{"compound": "arsenous chloride", "space_group": "R-3", "method": "PET-MAD-S 1.6+D3(BJ) (machine-learned potential)", "unit-cell volume (hexagonal axes) [Å³]": 730.1, "number of atoms in the cell": 24}
{"compound": "Nb5Ge3B", "space_group": "P6_3/mcm", "method": "r²SCAN", "volume of the conventional unit cell (Z = 2) [Å³]": 276.5, "volume per atom [Å³]": 15.36}
{"compound": "C15 TiCo2", "space_group": "Fd-3m", "method": "GGA-PBEsol", "conventional cell volume [Å³]": 281.4, "number of atoms in the cell": 24}
{"compound": "LaMo2C2", "space_group": "I4/mmm", "method": "MACE-MPA-0 (machine-learned potential)", "remark": "doubtful: it relaxed to a cell whose proportions differ from the given one's by over 8%", "unit-cell volume [Å³]": 158.5, "number of atoms in the cell": 10}